Computed values

1. Li2EuGeS4 (I-42m): B3LYP (remark: in its own antiferromagnetic order) total magnetic moment 0.00 μB per formula unit
2. Cr3Rh4Si (chromium rhodium silicide) (I4/mmm): DFT-r2SCAN total magnetic moment 0.00 μB per formula unit
3. Pt3Se4 (platinum selenide) (R-3m): DFT-r2SCAN total magnetic moment 0.00 μB per formula unit
4. KBiSe2 (potassium bismuth selenide) (R-3m): r2SCAN+rVV10 total magnetic moment 0.00 μB per formula unit